crystal & space group & system & method & result \\
\hline
KNaMoF$_{6}$ & No. 163 & - & HSE06 & largest magnitude of the magnetisation integrated over one Mo-centred atomic sphere 1.12 μ_B \\
HgCrIO6 & P312 & - & r2SCAN & spacing between the uppermost valence band and the next one of like spin 0.13 eV \\
VRh & - & (001) film, about 13 Å thick (on the ordered crystal's own axes) & PBEsol & a 2.739 angstrom; lattice parameter b 4.480 angstrom; average nearest-neighbor distance 2.532 angstrom; z$_{max}$ − z$_{min}$ of the atomic positions 10.72 angstrom \\
CuInW$_{2}$O$_{8}$ & No. 15 & - & r2SCAN & max. polar LO freq. 853 1/cm \\
TiCu$_{5}$ & No. 216 & uniaxially strained by +1.5% along [110] & LDA & average DOS within approximately ±0.2 eV of the Fermi level 0.707 states/eV per atom \\
Rb$_{4}$Mn$_{3}$SnCl$_{12}$ & No. 229 & - & HSE06 & largest magnitude of the magnetisation integrated over one Mn-centred atomic sphere 4.42 μ_B \\
La4MgAg & P4/mmm & - & r2SCAN & number of interstitial electrons per formula unit 0.02 \\
Z-phase TaCrN & No. 129 & - & r2SCAN & minimum optical phonon frequency ω$_{min}$ at the Γ point (imaginary modes negative) 111.2 1/cm \\
SiTeS & No. 14 & - & an optimally tuned hybrid (PBE-based) & short-range HFX fraction α$_{SR}$ (tuned) 34.7 %; WF spread Ω for the orbital used to tune the hybrid 2.90 Å² \\
LaCu$_{2}$Al$_{2}$ & No. 139 & - & r2SCAN & CIELAB lightness L* 79; CIELAB a* -3; CIE b* -1; colour coordinate C* (CIELAB) 3 \\
CuPt-ordered In$_{0.5}$Ga$_{0.5}$P & No. 160 & Ga(2p3/2) photoemission peak & HSE06 & binding energy relative to the valence band maximum 1113.75 eV \\
CaTaNb$_{2}$O$_{8}$ & No. 65 & - & HSE06 & calculated E$_{g}$ (direct) 0.68 eV \\
RbSnS3 & P-1 & - & r²SCAN+rVV10 & m$_{e}$* at 18° from c 0.37 m_e; electron effective mass at 9° from the a axis 1.3 m_e; electron effective mass at 6° from the normal to the ac plane 1.9 m_e \\
Nb$_{5}$Ir$_{4}$Au & No. 123 & - & r2SCAN & ω$_{p}$ 6.14 eV; root-mean-square Fermi velocity 5.46 ×10⁵ m/s; ρ$_{0}$ × λ 7.56 ×10⁻¹⁶ Ω m²; min. plasma freq. 4.59 eV; maximum plasma frequency 6.78 eV; ρ × λ (best axis) 6.12 ×10⁻¹⁶ Ω m² \\
face-centered cubic Pd & - & +1.5% (111) biaxial strain, out-of-plane dimension fixed & HISS & average DOS within approximately ±0.2 eV of the Fermi level 1.409 states/eV per atom; mean carrier speed at the Fermi energy 3.833 10⁵ m/s \\
Ca$_{2}$MgAg$_{4}$In$_{3}$ & No. 115 & - & r2SCAN & volume 23.7 Å3/atom \\